BiGa₂In₄ (space group Cmmm) was studied in DFT (r2SCAN), where its energy above hull equals 87 meV/atom, its cohesive energy equals 2.45 eV/atom, its states at Fermi level equals 0.43 per eV per atom, its unenhanced Sommerfeld coefficient equals 7.00 mJ/(mol K²), its density equals 7.51 g/cm³ and its formation energy with spin-orbit coupling equals 0.060 eV/atom.
Within DFT (r2SCAN), MoNb₆Sn (space group Pm3̄) is found to have an energy above hull of 23 meV/atom, a cohesive energy of 6.07 eV/atom, a states at Fermi level of 0.63 per eV per atom, an unenhanced Sommerfeld coefficient of 11.92 mJ/(mol K²), a density of 8.85 g/cm³ and a formation energy with spin-orbit coupling of -0.131 eV/atom.
LaMn₁₂ (space group I4̄m2) was studied in DFT (r2SCAN), where its energy above hull equals 17 meV/atom, its cohesive energy equals 3.28 eV/atom, its states at Fermi level equals 0.48 per eV per atom, its unenhanced Sommerfeld coefficient equals 14.7 mJ/(mol K²) and its density equals 6.11 g/cm³.
IrRu₅Sc₆ (space group Immm) was studied in DFT (r2SCAN), where its energy above hull equals 0.0 meV/atom, its cohesive energy equals 5.90 eV/atom, its states at Fermi level equals 0.62 per eV per atom, its unenhanced Sommerfeld coefficient equals 17.4 mJ/(mol K²), its density equals 8.21 g/cm³ and its formation energy with spin-orbit coupling equals -0.667 eV/atom.
Within PBEsol+DMFT, TiGe (space group P213) is found to have an electronic heat capacity coefficient γ of 5.632 mJ/(mol K²).
Within DFT (r2SCAN), Au₂Li₂PuSb₂ (space group R3̄m) is found to have an energy above hull of 0.0 meV/atom, a cohesive energy of 3.29 eV/atom, a states at Fermi level of 0.52 per eV per atom, an unenhanced Sommerfeld coefficient of 8.54 mJ/(mol K²), a density of 10.13 g/cm³ and a formation energy with spin-orbit coupling of -0.667 eV/atom.
Within DFT (r2SCAN), Zr6CuAg (space group I4/mmm) is found to have an energy above hull of 40 meV/atom, a cohesive energy of 5.16 eV/atom, a states at Fermi level of 0.61 per eV per atom, an unenhanced Sommerfeld coefficient of 11.60 mJ/(mol K²) and a density of 7.11 g/cm³.
Cu₁₂Sr (space group I4/mmm) was studied in DFT (r2SCAN), where its energy above hull equals 38 meV/atom, its cohesive energy equals 3.73 eV/atom, its states at Fermi level equals 0.30 per eV per atom, its unenhanced Sommerfeld coefficient equals 9.2 mJ/(mol K²) and its density equals 8.09 g/cm³.